Simulation summary

BaMg$_4$Sn$_2$Si in P4/mmm, no. 123
functional: r²SCAN+SOC
density of states within about 0.2 eV of the Fermi energy: 0.157 states/eV per atom

PbCu$_2$CdTe$_3$S in Cm, no. 8, temperature: 300, mass of: Pb, mass: 15.0
functional: Boltzmann equation in r²SCAN+rVV10, with Pb's mass set to 15
remark: without scattering by electrons
orientation-averaged phonon thermal conductivity at 300 K from the Boltzmann transport equation using r²SCAN and a modified mass for one element: 3.25 W m-1 K-1
lattice thermal conductivity along the most conductive direction at 300 K (BTE, r2SCAN, atomic mass of one element changed): 3.65 W m-1 K-1
lattice thermal conductivity along the least conductive direction at 300 K (BTE, r2SCAN, one element's atomic mass modified): 2.47 W m-1 K-1
lattice thermal conductivity anisotropy κ$_{max}$/κ$_{min}$ at 300 K with one element's mass changed (BTE, r2SCAN): 1.48
isotopically pure average lattice thermal conductivity at 300 K (r2SCAN, BTE, one element's mass changed): 3.29 W m-1 K-1
κ$_L$ along a at 300 K (BTE, r2SCAN, one element's mass modified): 3.62 W m-1 K-1